Simulation summary

Crystal & Symmetry & Method & Result \\
\hline
rock-salt LaO & Fm-3m & r2SCAN meta-GGA & unit cell volume 136.5 Å³; number of formula units Z 4 \\
RhCu5 & P-3m1 & DFT (PBEsol) & unit cell volume 71.71 Å³; number of atoms in the cell 6 \\
Ba6Sr2Pd & Fm-3m & SevenNet-l3i5 (machine-learned potential) & cell volume V (36 atoms) 2164 Å³ \\
BaB12Si & P4/mmm & SevenNet-l3i5 (machine-learned potential) & cell volume (Z = 1) 149.0 Å³; volume per atom 10.64 Å³ \\
Sr2CaWO6 & P21/c & DFT (PBEsol) & volume of the conventional unit cell 273.4 Å³; number of formula units Z 2 \\
FrCs2TaO4 & I-42m & HISS & unit cell volume 420.9 Å³; number of atoms in the cell 16; volume per atom 26.30 Å³ \\
CeMoO4Cl & Pc & revPBE & unit-cell volume 469.8 Å³; number of formula units Z 4 \\
strontium disulfide (SrS2) & I4/mmm & r2SCAN meta-GGA & conventional cell volume (6 atoms) 160.0 Å³ \\